Calculated properties

GFN1-xTB (tight binding) predicts that Pb4SSeTe2 (P2/m, #10) has a unit cell volume of 217.2 Å³ and a number of atoms in the cell of 8.

SevenNet-0 (machine-learned potential) predicts that ordered Ti0.5Zr0.5Ni (Fm-3m, #225) has a unit cell volume (16 atoms) of 242.5 Å³.

r²SCAN+rVV10 predicts that InCdAsS (R3m, #160) has a cell volume V (hexagonal axes, 12 atoms) of 319.9 Å³.

r2SCAN meta-GGA predicts that Ba4EuPt3O12 (C2/m) has a volume of the conventional unit cell (Z = 2) of 610.8 Å³.